Within r2SCAN+rVV10, recoil-free γ-ray resonance absorption by europium-151 in Br₄EuSn (R-3m, No. 166) is found to have an isomer shift against EuF3 (Eu) of -13.2 mm/s, a quadrupole coupling (Eu) of 4.90 mm/s, a field gradient Vzz (Eu) of 3.90 ×10²¹ V/m² and a field gradient's asymmetry (Eu) of 0.00.

Recoil-free γ-ray resonance absorption by europium-151 in B₈EuH₄O₁₅ (P2₁, No. 4) was studied in DFT-r2SCAN, where its isomer shift against EuF3 (Eu) equals -15.5 mm/s, its quadrupole coupling (Eu) equals 16.26 mm/s, its field gradient Vzz (Eu) equals 12.9 ×10²¹ V/m² and its field gradient's asymmetry (Eu) equals 0.85.

The 151Eu Mössbauer spectrum of Li2EuYF8 (I-4) was studied in DFT-r2SCAN, where its isomer shift against EuF3 (Eu) equals 2.0 mm/s.